AgZn₂InSe₄ (I4̄2m, no. 121)
functional: r2SCAN, static, by perturbation theory
static SHG d_max (parallel polarizations): 42.25 pm/V
powder-averaged static SHG coefficient: 30.92 pm/V